DFT results

r2SCAN predicts that La2Pd4Ga3Sn (P-4m2) has a resistivity times mean free path along worst axis of 32.7 ×10⁻¹⁶ Ω m².
r2SCAN gives Sc4CoAu3 (P4/mmm) an absorption of a small sphere in water (400 to 700 nm) of 21 μm²/μm³ and an absorption of a small sphere in water (700 to 1350 nm) of 10 μm²/μm³.
r2SCAN predicts that Ni3ZnSi2 (P1) has a mean ε2 of the transitions between bands from 800 to 2500 nm of 23.9, a mean absorption of a small sphere in water from 700 to 1350 nm of 4.8 μm² per μm³ and a mean absorption of a small sphere in water from 400 to 700 nm of 13.9 μm² per μm³.
r2SCAN predicts that the 193Ir Mössbauer spectrum of Y4Ir2Zn (R-3m) has an isomer shift against Ir metal (Ir) of 2.20 mm/s.
HSE06 predicts that a nitrogen-on-indium antisite (NIn) in ordered In0.5Ga0.5N (Pmc21) has a transition level above valence band (+2/0) of 0.85 eV and a transition level below conduction band (+2/0) of 0.74 eV.
r2SCAN+rVV10 predicts that Sr3Zn2As4 (C2/m) has a permittivity at 633 nm (ε1) of 13 and a permittivity at 633 nm (ε2) of 2.4.
r2SCAN predicts that Sc2RhIr4AlB2 (P4/mbm) has a net moment of 0.0 μB per atom.
r2SCAN predicts that YAgZnIn (F-43m) has a unscreened plasma energy of free electrons of 5.68 eV, a lowest plasmon of 12.49 eV, a plasmonic quality −ε1/ε2 at 633 nm of 0.38, a sunlight absorbed by an opaque piece of 40 %, a daylight through a 10 nm film of 21 % and a mean interband ε2 from 800 to 2500 nm of 13.
r2SCAN gives Pr4MgCo (F-43m) a shear modulus of 16.6 GPa, a Young's modulus of 43.6 GPa, a Poisson ratio of 0.31, a density of 6.11 g/cm³, a hydrostatic bulk modulus of 38.4 GPa and a universal anisotropy index of 0.16.
PBEsol+D3(BJ) predicts that InSnAs (F-43m) has an energy of formation of 0.2 eV per atom.
LDA predicts that MgPbPAs (I212121) has a mean electron mass of 0.04 electron masses.
HSE06 predicts that ordered Cd0.75Hg0.25SbP (R3m) has an energy of formation of 0.2 eV per atom.
r2SCAN predicts that FeRuIrGa (F-43m) has a colour CIELAB (L*) of 79, a colour CIELAB (a*) of 2, a colour CIELAB (b*) of -5 and a colour CIELAB (C*) of 6.
r2SCAN predicts that monoclinic copper niobate (P21/c) has a mean phonon frequency (Cu) of 195 cm-1, a mean phonon frequency (Nb) of 248 cm-1 and a mean phonon frequency (O) of 444 cm-1.
r2SCAN gives Ti3VFe4 (P4/mmm) a bulk modulus of 109 GPa.
r2SCAN gives Ca3Pd2Zn4 (C2/m) a field gradient Vzz (Pd) of 3.72 ×10²¹ V/m², a field gradient's asymmetry (Pd) of 0.49, a quadrupole coupling size (Pd) of 59.4 MHz and a highest NQR line (Pd) of 17.1 MHz.
r2SCAN predicts that MnSbS2 (P2/c) has a net moment of 0.0 μB per atom.
r2SCAN gives Ag5Al (P-62m) an absorption of a small sphere in water (400 to 700 nm) of 24 μm²/μm³ and an absorption of a small sphere in water (700 to 1350 nm) of 1.9 μm²/μm³.
r2SCAN predicts that Sc9In2Ga (P4/mmm) has a resistivity times mean free path along worst axis of 30.1 ×10⁻¹⁶ Ω m² and a spin polarisation of current of 35 %.
r2SCAN gives SrGa6 (P4/mmm) a field gradient Vzz (Sr) of -0.90 ×10²¹ V/m², a field gradient's asymmetry (Sr) of 0.00, a quadrupole coupling size (Sr) of 6.62 MHz and a highest NQR line (Sr) of 1.10 MHz.
HSE06 predicts that PaIBr (C2/m) has a calculated layer band gap of 0.47 eV.
r2SCAN gives Sr2BiAlS5 (Cmc21) an electrons per atom (filled shells, Bi 6s) of 2.0, a band centre from the valence band top (filled shells, Bi 6s) of -9.69 eV, an electrons per atom (filled shells, Bi 6p) of 2.2, an electrons per atom (filled shells, Al 3p) of 1.7, an electrons per atom (filled shells, S 3p) of 5.0 and a band centre from the valence band top (filled shells, S 3p) of -2.03 eV.
r2SCAN gives BaScPt2Zn (I-4m2) an electrons per atom (filled shells, Zn 3d) of 10 and a band centre from the Fermi level (filled shells, Zn 3d) of -7.33 eV.
r2SCAN gives the Mössbauer hyperfine parameters of 121Sb in Zr8Sb (I4/mmm) an isomer shift against InSb (Sb) of 2.30 mm/s, a quadrupole coupling (Sb) of 1.52 mm/s, a field gradient Vzz (Sb) of -3.48 ×10²¹ V/m² and a field gradient's asymmetry (Sb) of 0.00.
DD-RSH-CAM gives the lanthanum self-interstitial (La_i) in BaLa2O4 (Fd-3m) a transition level above valence band (+3/+2) of 5.20 eV and a transition level below conduction band (+3/+2) of 1.00 eV.
PBEsol gives Sr2ZnAl6 (C2/m) a lowest optical phonon at the zone centre (negative if imaginary) of 87.42 cm⁻¹, an electron-phonon coupling constant λ of 0.394 and an electrons' mean free path at 300 K of 8.510 nm.
r2SCAN with HSE06 band edges predicts that magnesium at the aluminum position (MgAl) in Al5As3S3 (Pmm2) (site 2g at 0 0.35 0.03) (remark: further charges may be stable) has a unpaired electrons (charge 0) of 1 and a unpaired electrons (charge -1) of 0.00.
r2SCAN gives Lu3BC3 (Cmcm) a states at the Fermi level per eV per atom of its element (Lu 5d) of 0.15, a states at the Fermi level per eV per atom of its element (Lu 4f) of 0.004, a states at the Fermi level per eV per atom of its element (B 2p) of 0.013 and a states at the Fermi level per eV per atom of its element (C 2p) of 0.088.
HSE06 gives the scandium-scandium pair (ScHf–ScHf) in ordered Hf0.5Zr0.5O2 (Pc) (an ordered alloy) a binding energy (positive if they attract) (Fermi level at mid-gap) of -0.15 eV, a binding energy (positive if they attract) (Fermi level at the conduction band's bottom) of -0.15 eV and a binding energy (positive if they attract) (between neutral defects) of 1.09 eV.
r2SCAN gives Hf2CrAl3 (R-3m) a shear modulus of 98.4 GPa, a Young's modulus of 233 GPa, a Poisson ratio of 0.19, a density of 7.93 g/cm³, a hydrostatic bulk modulus of 123 GPa and a universal anisotropy index of 0.02.
r2SCAN+SOC predicts that conduction electrons in Mg2CdTe3 (Cc) has a Seebeck coefficient at 900 K (doping 1e+18 per cm³) of -425 μV/K, a Seebeck coefficient at 900 K (doping 1e+19 per cm³) of -235 μV/K and a Seebeck coefficient at 900 K (doping 1e+20 per cm³) of -100 μV/K.
r2SCAN gives V8N (P42/mnm) (at 600 K) a median speed (heat carriers along the best direction) of 2.1 km/s and a median lifetime (heat carriers along the best direction) of 8.9 ps.